Simulation summary

intermetallic Ag2CuAl [P2/m, #10]; PET-OMat-S (machine-learned potential); unit cell volume: 62.76 Å³; number of atoms in the cell: 4
Hg2Ge2N3As [C2, #5]; PET-OMat-S (machine-learned potential); unit cell volume: 276.6 Å³; number of formula units Z: 2
Gd [R-3m]; DFT-r2SCAN; unit cell volume (hexagonal axes, 9 atoms): 308.8 Å³
intermetallic YNi2IrPt2 [Cmmm, #65]; DFT-r2SCAN; unit cell volume (Z = 2): 192.0 Å³